First-principles data

Q: What does r²SCAN+rVV10 give for Sb$_{10}$Te$_{21}$Se$_{69}$ glass (remark: a learned potential made the glass)?
A: The harmonic vibrational heat capacity per unit mass at 500 K is 0.263 J/(g K) and the harmonic vibrational heat capacity per unit mass at 600 K is 0.264 J/(g K).

Task: estimate the r²SCAN+rVV10 result for Rb$_{2}$LiNp$_{2}$Se$_{6}$ (C2/m, #12).
Answer: unsigned on-site spin magnetic moment (Np, w/ SOC) 2.63 μB

Q: What does r²SCAN+rVV10 give for HgIn$_{4}$I$_{2}$Br$_{2}$ (C2/m, #12)?
A: The EFG V$_{zz}$ (I) is -14.8 ×10²¹ V/m², the EFG asymmetry (I) is 0.49, the absolute value of eQV_zz/h at the iodine nucleus is 247 MHz, the highest I NQR frequency is 71.0 MHz, the EFG V$_{zz}$ (Br) is 8.56 ×10²¹ V/m² and the EFG asymmetry (Br) is 0.23.

Q: What does SevenNet-l3i5 (machine-learned potential) give for Mo$_{3}$Co$_{3}$Ni$_{2}$ (Pmm2, #25)?
A: The volume is 12.7 Å3/atom.

Task: estimate the DFT-r2SCAN result for ScPdZn$_{11}$ (C2/m, #12).
Answer: absolute value of eQV_zz/h at the palladium nucleus 17.0 MHz and highest Pd NQR frequency 5.09 MHz

Task: estimate the DFT-r2SCAN result for Ni3Si (Pm-3m).
Answer: pressure dependence ∂ν$_{i}$/∂P of the highest-frequency vibration 3.1 cm-1/GPa, γ$_{i}$ of the highest-frequency mode 2.21, minimum mode Grüneisen parameter γ$_{min}$ (ω ≥ 50 cm-1) 2.21 and bulk modulus B 241 GPa

Q: What does PBEsol + spin-orbit coupling give for HfNi2Si2 (I4/mmm)?
A: The room-temperature resistivity is 12.0 μΩ cm.

Q: What does r²SCAN+rVV10 give for C$_{24}$H$_{40}$N$_{2}$O$_{12}$ (P$\bar{1}$, #2)?
A: The hole effective mass m$_{h}$* at 13° from [010] is 3.3 mₑ and the hole effective mass at 18° from the normal to the bc plane is 5.1 mₑ.